First-principles data

Crystal  Functional  Remark  Harmonic lattice specific heat C_V at 500 K [J g⁻¹ K⁻¹]  Harmonic lattice specific heat C_V at 600 K [J g⁻¹ K⁻¹]
amorphous Si65Sr21Al14 oxynitride with 40% N  r2SCAN+rVV10  a learned potential made the glass  0.789  0.836